With DFT-r2SCAN, we obtain for Li<sub>2</sub>Sb(CO<sub>3</sub>)(PO<sub>4</sub>) (space group P2<sub>1</sub>/m) a mean Bader charge (Li) of 0.92 e, a mean Bader charge (Sb) of 2.03 e, a mean Bader charge (C) of 2.35 e, a mean Bader charge (P) of 3.87 e and a mean Bader charge (O) of -1.44 e. Calculations on LaZrCu<sub>10</sub> (space group Pmmm) with DFT-r2SCAN yield a mean Bader charge (La) of 1.46 e, a mean Bader charge (Zr) of 1.67 e and a mean Bader charge (Cu) of -0.31 e. With DFT-r2SCAN, we obtain for SmPtGe (space group Pnma) a mean Bader charge (Sm) of 1.64 e, a mean Bader charge (Pt) of -1.41 e and a mean Bader charge (Ge) of -0.23 e. With DFT-r2SCAN, we obtain for V<sub>4</sub>CoIr<sub>5</sub> (space group P4/mmm) a mean Bader charge (V) of 1.19 e, a mean Bader charge (Co) of 0.49 e and a mean Bader charge (Ir) of -1.05 e. With r2SCAN+rVV10, we obtain for (N<sub>2</sub>H<sub>6</sub>)(BF<sub>4</sub>)<sub>2</sub> (space group P-1) a mean Bader charge (B) of 2.52 e, a mean Bader charge (N) of -0.78 e, a mean Bader charge (H) of 0.56 e and a mean Bader charge (F) of -0.85 e. Calculations on CuAsBr (space group R-3m) with r2SCAN+rVV10 yield a mean Bader charge (Cu) of 0.49 e, a mean Bader charge (As) of 0.00 e and a mean Bader charge (Br) of -0.49 e. Calculations on Sr<sub>2</sub>Pd<sub>3</sub>ZnAl<sub>4</sub> (space group P-4m2) with DFT-r2SCAN yield a mean Bader charge (Sr) of 1.38 e, a mean Bader charge (Pd) of -2.24 e, a mean Bader charge (Zn) of -0.92 e and a mean Bader charge (Al) of 1.22 e. With r2SCAN+rVV10, we obtain for RbZnNpTe3 (space group Cmcm) a mean Bader charge (Rb) of 0.80 e, a mean Bader charge (Zn) of 0.52 e, a mean Bader charge (Np) of 1.66 e and a mean Bader charge (Te) of -0.99 e.